Crystal, Space group, Theory, Real part of the relative permittivity at 633 nm, Dielectric loss factor ε″ at 633 nm wavelength
Ir2Sn3, C2/c, DFT-r2SCAN, 9.4, 16
Ni9ZnSi2, "P4/mmm, no. 123", DFT-r2SCAN, -12, 26
PdAsSe, "P2_13, no. 198", DFT-r2SCAN, 2.4, 14
Ba2Zn4GaAl3, P-4m2, DFT-r2SCAN, -4.0, 19
Au2SbSe, "R-3m, no. 166", DFT-r2SCAN, -12, 20
Ag3TeSe2, "P2_1/m, no. 11", r2SCAN+rVV10, 3.5, 11
Rh3In3Ga, "R-3m, no. 166", DFT-r2SCAN, -6.8, 15
CrMnRuGe, "F-43m, no. 216", DFT-r2SCAN, 13, 19
Hf2FePt, "P4/mmm, no. 123", DFT-r2SCAN, 2.5, 17
Ra4Au, "Pm-3m, no. 221", DFT-r2SCAN, -6.4, 11
La2Pd4Pt2Ge, "I4/mmm, no. 139", DFT-r2SCAN, 0.70, 16
Y2SnGe2, Cmmm, DFT-r2SCAN, -0.27, 21
Sr2ZnBiSb, "P2_1/m, no. 11", r2SCAN+rVV10, 16, 7.1
LaPt4CuGa2, "R-3m, no. 166", DFT-r2SCAN, -9.7, 19
Mg3Au3Zn2, "Immm, no. 71", DFT-r2SCAN, -22, 14
Sc2AgAu3, "P4mm, no. 99", DFT-r2SCAN, 9.7, 20
Ta6PtSb, "Pm-3, no. 200", DFT-r2SCAN, 0.68, 39
Ba2MgGa7, "P-4m2, no. 115", DFT-r2SCAN, 0.55, 29
TiNi4Ga3, "P4/mmm, no. 123", DFT-r2SCAN, 9.2, 18
Hf6NbRh5, Immm, DFT-r2SCAN, -4.3, 21
Sc6Cu5Si, "Cmmm, no. 65", DFT-r2SCAN, -0.77, 11
CaTaRh2, "P4/mmm, no. 123", DFT-r2SCAN, 6.2, 13
Nb2MnFe3, "P6_3/mmc, no. 194", DFT-r2SCAN, -3.2, 32
Ba2PdAu, Fm-3m, DFT-r2SCAN, 8.3, 18